compound, space group, functional, theoretical VBM–CBM gap [eV]
InSnI3, R-3, HSE06+D3, 1.56